Simulation summary

TiO2, F migration by the interstitial mechanism, rutile, charge +1 by r²SCAN (remark: At the highest saddle the closed shell isn't the lowest electronic state; this method missed its lab check) -> diffusion barrier along [1 -1 0] 2.44 eV
tetragonal La8GeSb5 [I-4] by r²SCAN+rVV10 -> magnetization M 0.00 μ_B/atom